{"compound": "hexagonal ZnO (11-20) with a cubic perovskite SrMnO3 (100) overlayer", "method": "r2SCAN+rVV10 with HSE06 band edges", "VBO (SrMnO3 relative to ZnO) [eV]": -0.189, "CBO (SrMnO3 relative to ZnO) [eV]": -0.760}
{"compound": "hexagonal MoTe2 (0001) with an orthorhombic InBr (111) overlayer", "method": "r2SCAN+rVV10 with HSE06 band edges", "VBO (InBr relative to MoTe2) [eV]": 0.492, "CBO (InBr relative to MoTe2) [eV]": 0.589}